Calculated properties

Pb4Mg2Se5Te (P-3m1) by vdW-DF3-opt2 => cell volume V 326.8 Å³, number of formula units Z 1, volume per atom 27.24 Å³
rhombohedral magnesium thiogallate (R3m) by optB88-vdW => unit cell volume (hexagonal axes, 42 atoms) 854.7 Å³
2H-MoSe2 (P63/mmc) by HSE06 => volume of the conventional unit cell 139.4 Å³, number of formula units Z 2
cubic ordered MgTe₀.₀₆₂₅S₀.₉₃₇₅ (I-43m) by r²SCANh => unit cell volume 1484 Å³, number of atoms in the cell 64, volume per atom 23.18 Å³
Ti2AsPSe8 (C2/m) by r²SCAN+D3(BJ) => volume of the conventional unit cell 535.9 Å³, number of atoms in the cell 24
SiGe (P-6m2) by MS1 => cell volume (8 atoms) 171.0 Å³
orthorhombic Ga1 Zn3 Zr2 (Pmm2) by PBEsol => volume of the conventional unit cell 99.91 Å³, number of atoms in the cell 6
Mg2TeS (P-4m2) by PET-MAD-S 1.6 (machine-learned potential) => cell volume (4 atoms) 110.9 Å³